crystal; space group; functional; refractive index n (HSE06); Δn (HSE06); observed
InP; -; HSE06, on the structure from B3LYP, of the electrons alone, at long wavelengths; 3.087; 0.000; refractive index = 3.29 (at 1000 nm)
calciborite (CaB2O4); Pccn; HSE06, on the structure from r²SCAN, of the electrons alone, at long wavelengths; 1.638; 0.084; -